Within DFT-r2SCAN, the (111) surface of BaLa2PdO5 [P4/mbm] (remark: may be polar) is found to have an E_surf of 1.31 J/m². Within r2SCAN+rVV10, RbScI4 [No. 15] is found to have a magnitude of e²qQ/h at the Sc site of 6.15 MHz and a frequency of the uppermost Sc NQR line of 1.31 MHz.